At the DFT-r2SCAN level, TiTaWRu (space group P4mm) shows a field gradient Vzz (Ti) of 0.02 ×10²¹ V/m², a field gradient Vzz (W) of 16.3 ×10²¹ V/m², a field gradient's asymmetry (W) of 0.00, a field gradient Vzz (Ru) of -5.06 ×10²¹ V/m², a field gradient's asymmetry (Ru) of 0.00 and a quadrupole coupling size (Ru) of 56.2 MHz. According to DFT-r2SCAN, VW2Cr (space group P4/mmm) has a field gradient Vzz (V) of -0.68 ×10²¹ V/m², a field gradient's asymmetry (V) of 0.00, a quadrupole coupling size (V) of 0.855 MHz, a highest NQR line (V) of 0.183 MHz, a field gradient Vzz (W) of 3.05 ×10²¹ V/m² and a field gradient's asymmetry (W) of 0.56. At the DFT-r2SCAN level, CoSnAs (space group P21/c) shows a field gradient Vzz (Co) of 1.76 ×10²¹ V/m², a field gradient's asymmetry (Co) of 0.93, a quadrupole coupling size (Co) of 17.8 MHz, a highest NQR line (Co) of 3.46 MHz, a field gradient Vzz (Sn) of 17.4 ×10²¹ V/m² and a field gradient's asymmetry (Sn) of 0.34. At the DFT-r2SCAN level, Ba2Pd6InGe (space group C2/m) shows a field gradient Vzz (Ba) of 2.22 ×10²¹ V/m², a field gradient's asymmetry (Ba) of 0.22, a quadrupole coupling size (Ba) of 12.7 MHz, a highest NQR line (Ba) of 6.38 MHz, a field gradient Vzz (In) of -25.1 ×10²¹ V/m² and a field gradient's asymmetry (In) of 0.15. At the DFT-r2SCAN level, Zn3BeS4 (space group R3m) shows a field gradient Vzz (Be) of -0.115 ×10²¹ V/m², a field gradient's asymmetry (Be) of 0.00, a quadrupole coupling size (Be) of 0.147 MHz and a highest NQR line (Be) of 0.074 MHz. According to DFT-r2SCAN, Mg2Pd2Al (space group Immm) has a field gradient Vzz (Mg) of -1.10 ×10²¹ V/m², a field gradient's asymmetry (Mg) of 0.45, a quadrupole coupling size (Mg) of 5.28 MHz, a highest NQR line (Mg) of 1.53 MHz, a field gradient Vzz (Pd) of -11.8 ×10²¹ V/m² and a field gradient's asymmetry (Pd) of 0.17. According to DFT-r2SCAN, La5Au2In (space group I4/mcm) has a field gradient Vzz (In) of -1.74 ×10²¹ V/m², a field gradient's asymmetry (In) of 0.00, a quadrupole coupling size (In) of 32.5 MHz and a highest NQR line (In) of 5.42 MHz. According to r2SCAN+U, SrMn(PO4)2 (space group P-1) has a field gradient Vzz (Sr) of -3.14 ×10²¹ V/m², a field gradient's asymmetry (Sr) of 0.86, a quadrupole coupling size (Sr) of 23.2 MHz, a highest NQR line (Sr) of 3.62 MHz, a field gradient Vzz (Mn) of 5.55 ×10²¹ V/m² and a field gradient's asymmetry (Mn) of 0.92. At the DFT-r2SCAN level, Cu3Au-type Ag3Au shows a field gradient Vzz (Ag) of 2.67 ×10²¹ V/m², a field gradient's asymmetry (Ag) of 0.00 and a field gradient Vzz (Au) of 0.00 ×10²¹ V/m². According to DFT-r2SCAN, Pt6Cu5Sn (space group Cmmm) has a field gradient Vzz (Sn) of -7.31 ×10²¹ V/m² and a field gradient's asymmetry (Sn) of 0.08. At the DFT-r2SCAN level, MoIrSi (space group Pnma) shows a field gradient Vzz (Mo) of -5.62 ×10²¹ V/m², a field gradient's asymmetry (Mo) of 0.50, a quadrupole coupling size (Mo) of 2.99 MHz, a highest NQR line (Mo) of 0.858 MHz, a field gradient Vzz (Si) of -0.94 ×10²¹ V/m² and a field gradient's asymmetry (Si) of 0.71. At the DFT-r2SCAN level, Na4TaN3 (space group Ibca) shows a field gradient Vzz (Ta) of 8.36 ×10²¹ V/m², a field gradient's asymmetry (Ta) of 0.77, a quadrupole coupling size (Ta) of 641 MHz and a highest NQR line (Ta) of 129 MHz. At the r2SCAN+rVV10 level, Rb2TcBr2Cl4 (space group I4/mmm) shows a field gradient Vzz (Cl) of 14.1 ×10²¹ V/m², a field gradient's asymmetry (Cl) of 0.00, a quadrupole coupling size (Cl) of 27.8 MHz and a highest NQR line (Cl) of 13.9 MHz. According to DFT-r2SCAN, BiCuO3 (space group Pnma) has a field gradient Vzz (Bi) of -30.8 ×10²¹ V/m², a field gradient's asymmetry (Bi) of 0.05, a quadrupole coupling size (Bi) of 314 MHz, a highest NQR line (Bi) of 52.3 MHz, a field gradient Vzz (Cu) of -9.52 ×10²¹ V/m² and a field gradient's asymmetry (Cu) of 0.56. According to r2SCAN+U, CrNb2O6 (space group C2/m) has a field gradient Vzz (Cr) of 3.63 ×10²¹ V/m², a field gradient's asymmetry (Cr) of 0.70, a quadrupole coupling size (Cr) of 13.2 MHz, a highest NQR line (Cr) of 7.10 MHz, a field gradient Vzz (Nb) of 7.16 ×10²¹ V/m² and a field gradient's asymmetry (Nb) of 0.53. At the r2SCAN+rVV10 level, NaVO2(IO3)2·H2O (space group P21) shows a field gradient Vzz (Na) of 0.31 ×10²¹ V/m², a field gradient's asymmetry (Na) of 0.69, a quadrupole coupling size (Na) of 0.770 MHz, a highest NQR line (Na) of 0.414 MHz, a field gradient Vzz (V) of 4.63 ×10²¹ V/m² and a field gradient's asymmetry (V) of 0.70. According to r2SCAN+U, LaFeTeO6 (space group P-31c) has a field gradient Vzz (La) of -8.75 ×10²¹ V/m², a field gradient's asymmetry (La) of 0.00, a quadrupole coupling size (La) of 43.6 MHz, a highest NQR line (La) of 9.33 MHz, a field gradient Vzz (Fe) of 2.25 ×10²¹ V/m² and a field gradient's asymmetry (Fe) of 0.01. According to DFT-r2SCAN, La2Ga (space group Pnma) has a field gradient Vzz (Ga) of -2.14 ×10²¹ V/m², a field gradient's asymmetry (Ga) of 0.73, a quadrupole coupling size (Ga) of 8.84 MHz and a highest NQR line (Ga) of 4.80 MHz. At the DFT-r2SCAN level, Sc4CCl6 (space group Pbam) shows a field gradient Vzz (C) of -0.31 ×10²¹ V/m² and a field gradient's asymmetry (C) of 0.52. At the DFT-r2SCAN level, CaReN2 (space group P4/mmm) shows a field gradient Vzz (Ca) of 0.94 ×10²¹ V/m², a field gradient's asymmetry (Ca) of 0.00, a quadrupole coupling size (Ca) of 0.925 MHz, a highest NQR line (Ca) of 0.198 MHz, a field gradient Vzz (Re) of 62.2 ×10²¹ V/m² and a field gradient's asymmetry (Re) of 0.00. At the DFT-r2SCAN level, NaEuPt2P2 (space group P63/mmc) shows a field gradient Vzz (Na) of -0.43 ×10²¹ V/m², a field gradient's asymmetry (Na) of 0.00, a quadrupole coupling size (Na) of 1.08 MHz, a highest NQR line (Na) of 0.541 MHz, a field gradient Vzz (Eu) of -2.49 ×10²¹ V/m² and a field gradient's asymmetry (Eu) of 0.00. According to r2SCAN+rVV10, NaMgSbCl6 (space group P-31c) has a field gradient Vzz (Na) of -0.021 ×10²¹ V/m², a field gradient's asymmetry (Na) of 0.00, a quadrupole coupling size (Na) of 0.052 MHz, a highest NQR line (Na) of 0.026 MHz, a field gradient Vzz (Mg) of 0.02 ×10²¹ V/m² and a field gradient's asymmetry (Mg) of 0.00. According to DFT-r2SCAN, CaMg2Au2Ga2 (space group R-3m) has a field gradient Vzz (Ca) of -0.05 ×10²¹ V/m², a field gradient's asymmetry (Ca) of 0.00, a quadrupole coupling size (Ca) of 0.047 MHz, a highest NQR line (Ca) of 0.010 MHz, a field gradient Vzz (Mg) of 0.09 ×10²¹ V/m² and a field gradient's asymmetry (Mg) of 0.00. At the DFT-r2SCAN level, orthorhombic Ag2SO4 (space group Fddd) shows a field gradient Vzz (Ag) of -7.06 ×10²¹ V/m², a field gradient's asymmetry (Ag) of 0.09, a field gradient Vzz (S) of -0.091 ×10²¹ V/m², a field gradient's asymmetry (S) of 0.91, a quadrupole coupling size (S) of 0.152 MHz and a highest NQR line (S) of 0.086 MHz. At the DFT-r2SCAN level, MgAu3Zn4 (space group Immm) shows a field gradient Vzz (Mg) of 0.67 ×10²¹ V/m², a field gradient's asymmetry (Mg) of 0.39, a quadrupole coupling size (Mg) of 3.20 MHz and a highest NQR line (Mg) of 0.934 MHz. According to r2SCAN+rVV10, Cs2LiLuBi2 (space group Ibam) has a field gradient Vzz (Bi) of 22.6 ×10²¹ V/m², a field gradient's asymmetry (Bi) of 0.20, a quadrupole coupling size (Bi) of 231 MHz and a highest NQR line (Bi) of 38.3 MHz. According to r2SCAN+rVV10, KNaY2Cl8 (space group P2/m) has a field gradient Vzz (K) of 1.32 ×10²¹ V/m², a field gradient's asymmetry (K) of 0.09, a quadrupole coupling size (K) of 1.92 MHz, a highest NQR line (K) of 0.962 MHz, a field gradient Vzz (Na) of 0.83 ×10²¹ V/m² and a field gradient's asymmetry (Na) of 0.63. According to r2SCAN+rVV10, Eu4Bi3 (space group I-43d) has a field gradient Vzz (Eu) of -3.41 ×10²¹ V/m², a field gradient's asymmetry (Eu) of 0.12, a quadrupole coupling size (Eu) of 74.6 MHz, a highest NQR line (Eu) of 22.3 MHz, a field gradient Vzz (Bi) of 14.1 ×10²¹ V/m² and a field gradient's asymmetry (Bi) of 0.19. At the DFT-r2SCAN level, Nb2MnGa3 (space group R-3m) shows a field gradient Vzz (Nb) of 1.56 ×10²¹ V/m², a field gradient's asymmetry (Nb) of 0.39, a quadrupole coupling size (Nb) of 12.0 MHz, a highest NQR line (Nb) of 1.98 MHz, a field gradient Vzz (Mn) of 0.94 ×10²¹ V/m² and a field gradient's asymmetry (Mn) of 0.20. At the r2SCAN+rVV10 level, C10H10CdCl2N2S2 (space group C2/c) shows a field gradient Vzz (N) of 2.84 ×10²¹ V/m², a field gradient's asymmetry (N) of 0.87, a quadrupole coupling size (N) of 1.41 MHz, a highest NQR line (N) of 1.36 MHz, a field gradient Vzz (Cd) of -2.38 ×10²¹ V/m² and a field gradient's asymmetry (Cd) of 0.03. At the DFT-r2SCAN level, MgNiIn4 (space group Cmcm) shows a field gradient Vzz (Mg) of 1.54 ×10²¹ V/m², a field gradient's asymmetry (Mg) of 0.04, a quadrupole coupling size (Mg) of 7.39 MHz, a highest NQR line (Mg) of 2.22 MHz, a field gradient Vzz (Ni) of -0.88 ×10²¹ V/m² and a field gradient's asymmetry (Ni) of 0.67. According to DFT-r2SCAN, tetragonal yttrium niobate (space group I4_1/a) has a field gradient Vzz (Y) of -1.78 ×10²¹ V/m², a field gradient's asymmetry (Y) of 0.00, a field gradient Vzz (Nb) of 8.32 ×10²¹ V/m², a field gradient's asymmetry (Nb) of 0.00, a quadrupole coupling size (Nb) of 64.4 MHz and a highest NQR line (Nb) of 10.7 MHz.